[PBEsol] tetragonal DyMoO4 [I41/amd]: unit cell volume (Z = 4) = 345.5 Å³
[PBE+U] monoclinic Fe3ReO6 [P21/c]: unit cell volume = 223.4 Å³, number of atoms in the cell = 20
[PBEsol] Hf2NbV5S12 [P1]: unit cell volume (Z = 1) = 373.7 Å³, volume per atom = 18.69 Å³
[r²SCAN+U+rVV10] Li2Cu5Si4O14 [P-1]: unit cell volume (25 atoms) = 265.2 Å³
[r2SCAN] Ti2Sb [P4/nmm]: unit cell volume = 114.7 Å³, number of formula units Z = 2
[PET-OMat-S+D3(BJ) (machine-learned potential)] orthorhombic CSe [Pnma] (remark: doubtful: it relaxed to a cell whose proportions differ from the given one's by over 8%): unit cell volume (Z = 4) = 200.0 Å³
[r2SCAN] hexagonal Pr3Co11B4 [P6/mmm]: unit cell volume = 222.5 Å³, number of formula units Z = 1
[r²SCAN+rVV10] orthorhombic LiLu(CN2)2 [Pbcn]: unit cell volume = 391.7 Å³, number of atoms in the cell = 32